Computed values

## ordered Mg₀.₅Hg₀.₅Te [R3m], at 300 K
r²SCAN+rVV10 results
median phonon MFP for thermal transport: 17 nm
median speed of heat-carrying phonons: 1.5 km/s
median heat-carrier lifetime: 9.6 ps

## GaCr3HfSe8 [R3m], at 300 K
r2SCAN meta-GGA results
median phonon MFP for thermal transport: 140 nm
median speed of heat-carrying phonons: 2.2 km/s
median heat-carrier lifetime: 57 ps

## ordered Mg₀.₅Cd₀.₅Te [Pmn2₁], at 300 K
r²SCAN+rVV10 results
median phonon MFP for thermal transport: 93 nm
median speed of heat-carrying phonons: 1.5 km/s
median heat-carrier lifetime: 66 ps

## ordered CuSiAs₁.₅P₀.₅ [C2], at 600 K
r2SCAN meta-GGA results
median phonon MFP for thermal transport: 44 nm
median speed of heat-carrying phonons: 2.5 km/s
median heat-carrier lifetime: 15 ps

## In₂GeS [I-42d], at 600 K
r²SCAN+rVV10 results
median phonon MFP for thermal transport: 48 nm
median speed of heat-carrying phonons: 2.0 km/s
median heat-carrier lifetime: 26 ps

## Al₃BC₃ [P6₃cm], at 600 K
r2SCAN meta-GGA results
median phonon MFP for thermal transport: 110 nm
median speed of heat-carrying phonons: 5.6 km/s
median heat-carrier lifetime: 19 ps

## NaLuCl₄ [Pbcn], at 300 K
r²SCAN+rVV10 results
median phonon MFP for thermal transport: 13 nm
median speed of heat-carrying phonons: 1.4 km/s
median heat-carrier lifetime: 10 ps

## Ca3SF3 [R-3], at 300 K
r2SCAN meta-GGA results
median phonon MFP for thermal transport: 20 nm
median speed of heat-carrying phonons: 3.4 km/s
median heat-carrier lifetime: 5.5 ps

## BiInTa₂O₈ [P-1], at 300 K
r2SCAN meta-GGA results
median phonon MFP for thermal transport: 10 nm
median speed of heat-carrying phonons: 2.2 km/s
median heat-carrier lifetime: 4.8 ps

## FrCmCl₄ [P-1], at 300 K
r²SCAN+rVV10 results
median phonon MFP for thermal transport: 15 nm
median speed of heat-carrying phonons: 1.3 km/s
median heat-carrier lifetime: 10 ps

## Li3CeBi2 [P-3m1], at 300 K
r2SCAN meta-GGA results
median phonon MFP for thermal transport: 50 nm
median speed of heat-carrying phonons: 1.7 km/s
median heat-carrier lifetime: 28 ps

## Cu2MnSnSe2S2 [C2], at 300 K
r2SCAN meta-GGA results
median phonon MFP for thermal transport: 150 nm
median speed of heat-carrying phonons: 2.2 km/s
median heat-carrier lifetime: 57 ps

## BaIn₂Se₄ [I422], at 600 K
r²SCAN+rVV10 results
median phonon MFP for thermal transport: 11 nm
median speed of heat-carrying phonons: 1.7 km/s
median heat-carrier lifetime: 6.4 ps

## LiSr₂CoN₂ [P4₂/mnm], at 600 K
r2SCAN meta-GGA results
median phonon MFP for thermal transport: 17 nm
median speed of heat-carrying phonons: 2.4 km/s
median heat-carrier lifetime: 7.4 ps

## antifluorite sodium oxide, at 300 K
r2SCAN meta-GGA results
median phonon MFP for thermal transport: 18 nm
median speed of heat-carrying phonons: 3.9 km/s
median heat-carrier lifetime: 4.5 ps

## CdGe₂O₅ [P-1], at 600 K
r2SCAN meta-GGA results
median phonon MFP for thermal transport: 4.5 nm
median speed of heat-carrying phonons: 2.6 km/s
median heat-carrier lifetime: 1.9 ps